CoOsP2Rb (I-4m2) by DFT-r2SCAN -> states at the Fermi level 0.31 per eV per atom
Sc3Ni8Ga (R3m) by DFT-r2SCAN -> resistivity times mean free path along worst axis 16.1 ×10⁻¹⁶ Ω m²
Au2In3RhY3 (P-62m) by PBEsol+SOC -> resistivity at 300 K 58 μΩ cm
CGe4 (R3m), (0001) plane strained biaxially by +2% by DFT-PBEsol -> lowest optical phonon at the zone centre (negative if imaginary) 49.26 cm⁻¹
Ba3In5 (P63/mmc), Ga_In center (3-fold site), 1 out of 20 by DFT-PBEsol -> substitution energy 0.1 eV
O4W2Zn (Fd-3m), (111) plane strained biaxially by -0.75% by HISS -> density of states within about 0.4 eV of the Fermi level 0.276 states/eV per atom, energy relative to the unstrained cell 0.472 meV/atom, mean in-plane stress, positive in tension -1.004 GPa
Nd6ScMg22 (R3m) by DFT-r2SCAN -> shear modulus 21 GPa, Young's modulus 54 GPa
Na6O6Os (R-3), 189Os Mössbauer spectrum by DFT-r2SCAN -> isomer shift against a source of ¹⁸⁹Ir (Os) -0.90 mm/s
CaGdLiSe3 (C2/m) by DFT-r2SCAN -> quadrupole coupling size (Ca) 1.13 MHz, highest NQR line (Ca) 0.220 MHz, field gradient Vzz (Gd) 0.59 ×10²¹ V/m², field gradient's asymmetry (Gd) 0.41, quadrupole coupling size (Gd) 18.1 MHz, highest NQR line (Gd) 9.28 MHz
MnCo5Ga4 (P4/mmm) by DFT-r2SCAN -> rms displacement along one axis at 298 K (Mn) 0.061 Å, rms displacement along one axis at 298 K (Co) 0.067 Å, rms displacement along one axis at 298 K (Ga) 0.066 Å
Li3MgZrNb3W4O24 (R3) by r²SCAN, for one domain at 0 K -> size of the longitudinal piezoelectric coefficient d along c 8.5 pC/N
Pb6S3SeTe2 (Cm) by DFT-PBEsol -> density 6.661 g/cm³, mean distance to the nearest neighbour 2.874 Å, lattice constant a 15.86 Å, lattice constant b 4.502 Å, lattice constant c 11.78 Å, β of the conventional cell 97.18 °